DFT results

HSE06 run on CaP3 (C2/m) finished: computed smallest valence-to-conduction band separation at the same k-point = 0.08 eV, computed band gap including spin-orbit coupling = 0.08 eV, computed minimum direct band gap with spin-orbit coupling = 0.08 eV
HSE06 run on WMo2Se6 (P-6m2) finished: computed smallest valence-to-conduction band separation at the same k-point = 1.70 eV, computed band gap including spin-orbit coupling = 1.35 eV, computed minimum direct band gap with spin-orbit coupling = 1.38 eV